DFT results

We ran DFT-HSE06 on BeB₂C₂ (space group Pnnm, #58) and found that its density is 2.441 g/cc, its mean NN distance is 1.649 Å, its unit cell dimension a is 4.608 Å, its cell parameter along the b axis is 6.029 Å, its length of lattice vector c is 2.677 Å and its average of the 12 shortest interatomic distances from the Be site is 2.156 Å. We ran r2SCAN+U on Fe₃O₂(PO₄)₂ (space group P2₁/c, #14) (at 300 K) and found that its lattice component of thermal conductivity (κl) is 3.2 W/m-K, its κL (isotopically pure) is 3.2 W/m-K, its lattice thermal conductivity at a grain size of 100 nm is 2.5 W/m-K, its lattice thermal diffusivity (D_lat) is 1.3 mm²/s, its volumetric specific heat at constant volume is 2.46 MJ/(m³ K) and its heat-capacity-weighted mean anharmonic linewidth relative to frequency (%) is 2.7. We ran r2SCAN+rVV10 on CsCeP₂S₆ (space group P2₁/c, #14) and found that its elastic stiffness constant C11 is 35.3 GPa, its elastic stiffness constant C12 is 15.2 GPa, its elastic stiffness constant C13 is 15.8 GPa, its elastic stiffness constant C22 is 43.7 GPa, its elastic stiffness constant C23 is 24.3 GPa and its elastic stiffness constant C33 is 54.3 GPa. We ran DFT-PBEsol on Mg₃Hg₃Se₄Te₂ (space group P3m1, #156) and found that its mean atomic volume is 29.5 Å³/atom. When CaPd2Zn2 (space group I4/mmm) is calculated with DFT-r2SCAN, the Ca 3d partial density of states at the Fermi level per eV per Ca atom is 0.46, the Pd 4d partial density of states at the Fermi level per eV per Pd atom is 0.16 and the Zn 3d partial density of states at the Fermi level per eV per Zn atom is 0.009. We ran DFT-r2SCAN on HfTi₂Pt₄Sb₄(001) surface (space group I-42m, #121) (outermost layer half a plane of Pt, subsurface Sb and, on the other side, outermost layer half a plane of Pt, subsurface HfSb₂) and found that its mean surface excess energy per unit area is 1.52 J m-2 and its average tensile surface stress (τ11 + τ22)/2 is 1.1 N/m. When AuInS₂ (space group P6₃/mmc, #194) is calculated with r2SCAN + spin-orbit coupling (remark: The undoped crystal's own electrons and holes change the coefficient by 10 μV/K or more up to 10¹⁸ per cm³ at 900 K, and the second set's often at heavier doping and lower temperature too. Those values hang on the gap, and on giving electrons and holes the same relaxation time. r2SCAN usually makes a gap too narrow. HSE06 gives these bands a gap of 1.82 eV), the conductivity-to-relaxation-time ratio (undoped, a direction, 900 K) is 0.0051 ×10¹⁸ per Ω m s and the ratio of c-axis electrical conductivity to relaxation time at 900 K without doping is 0.0094 ×10¹⁸ per Ω m s. We ran DFT-r2SCAN on TiW₁₀Mo₃S (space group P4/nmm, #129) and found that its theoretical band gap Eg is 0.00 eV. We ran HSE06 + spin-orbit coupling on mobile holes (h⁺) in Li₄Ba₃Sn₈ (space group C2/m, #12) and found that its maximum S²σ/τ at 300 K is 5.5 ×10¹⁰ W/(m K² s), its maximum S²σ/τ at 600 K is 12 ×10¹⁰ W/(m K² s) and its maximum S²σ/τ at 900 K is 11 ×10¹⁰ W/(m K² s). We ran DFT-r2SCAN on YbAuZn (space group Pnma) and found that its elastic stiffness constant C44 is 31.2 GPa, its elastic stiffness constant C55 is 18.3 GPa and its elastic stiffness constant C66 is 16.3 GPa. When NiRh₄Zn (space group C2/m, #12) is calculated with DFT-r2SCAN, the mean net atomic charge of Ni from Bader analysis is 0.15 e, the mean net atomic charge of Rh from Bader analysis is -0.16 e and the mean net atomic charge of Zn from Bader analysis is 0.47 e. When LaMo₆S₈ (space group R-3, #148) is calculated with DFT-r2SCAN, the ΔHf is -1.12 eV/atom. When Ac₂MgMnO₆ (space group Fm-3m, #225) is calculated with DFT-HSE06, the theoretical direct band gap is 4.01 eV and the theoretical energy gap including spin-orbit interaction is 3.78 eV. When C₅H₁₂MnN₂O₉ (space group P-1, #2) is calculated with r2SCAN+U+rVV10, the elastic stiffness constant C24 is -8.4 GPa, the elastic stiffness constant C25 is 0.2 GPa, the elastic stiffness constant C26 is 4.4 GPa, the elastic stiffness constant C34 is -24.5 GPa, the elastic stiffness constant C35 is 1.3 GPa and the elastic stiffness constant C36 is 0.6 GPa. We ran DFT-r2SCAN on Mg₂RuIrP₂ (space group Ibam, #72) and found that its Ru 4d partial density of states at the Fermi level per eV per Ru atom is 0.51, its Ir 5d partial density of states at the Fermi level per eV per Ir atom is 0.26 and its P 3p partial density of states at the Fermi level per eV per P atom is 0.28. We ran DFT-r2SCAN on MgPd₁₅Bi₄ (space group P4/mmm, #123) and found that its Im ε_inter at ħω = 0.5 eV is 52, its Im ε_inter at ħω = 0.75 eV is 50, its Im ε_inter at ħω = 1 eV is 40, its Im ε_inter at ħω = 1.25 eV is 33, its Im ε_inter at ħω = 1.5 eV is 35 and its Im ε_inter at ħω = 2 eV is 37. We ran DFT-r2SCAN on La₄ZrZn₅ (space group P4/mmm, #123) and found that its theoretical band gap Eg is 0.00 eV. We ran DFT-r2SCAN on Mg₂(SO₃)(SO₄) (space group P-1, #2) and found that its max. polar LO freq. is 1300 cm⁻¹. When K₃LiCe₃S₈ (space group R-3m, #166) is calculated with r2SCAN+rVV10, the mean net atomic charge of K from Bader analysis is 0.82 e, the mean net atomic charge of Li from Bader analysis is 0.91 e, the mean net atomic charge of Ce from Bader analysis is 1.96 e and the mean net atomic charge of S from Bader analysis is -1.16 e. When a neutral S vacancy in Sc5Sb3S (space group P63/mcm) (S-rich) is calculated with DFT-r2SCAN, the defect formation energy (no ionic relaxation) is 3.67 eV and the variation of the total magnetic moment is 0.0 Bohr magnetons. When Li₂CrVS₄ (space group C2/m, #12) is calculated with DFT-r2SCAN, the electron effective mass along c is 1.3 mₑ, the me*[010] is 9.4 mₑ and the me* (⊥ bc) is 23 mₑ. When ZrNi on H-terminated diamond(110) is calculated with DFT-r2SCAN, the specific interface energy γi is 0.83 J m-2. When ordered Mg₀.₅Hg₀.₅Se (space group P-4m2, #115) is calculated with r2SCAN+rVV10, the ΔHf is -0.83 eV/atom. We ran DFT-r2SCAN on EuBiVO₅ (space group P-1, #2) and found that its magnitude of the spin contribution to the europium magnetic moment in the presence of SOC is 6.50 Bohr magnetons, its magnitude of the spin contribution to the vanadium magnetic moment in the presence of SOC is 0.20 Bohr magnetons and its total spin magnetization with SOC is 6.96 μB per formula unit.